Calculated properties

Calculations on the (010) facet of TiMoB (titanium molybdenum boride) (Cmcm) with RPA, on RPBE's structures yield a RPA adsorption energy of CO of -2.99 eV.

With RPA, on RPBE's structures, we obtain for the (103) facet of Mg<sub>2</sub>Ir intermetallic (I4/mmm) (sites: 2) a RPA adsorption energy of CO of -1.55 eV.

With RPA, on RPBE's structures, we obtain for the (100) facet of HfTiN (hafnium titanium nitride) (Cmmm) a RPA adsorption energy of CO of -2.05 eV.

With RPA, on RPBE's structures, we obtain for the (012) facet of Ta<sub>2</sub>BeSi (tantalum beryllium silicide) (P2<sub>1</sub>/m) a RPA adsorption energy of CO of -2.14 eV.